First-principles data

orthorhombic SrCaGa8 (space group Cmmm, #65)
functional: DFT (PBEsol)
cell volume: 401.6 Å³
number of formula units Z: 2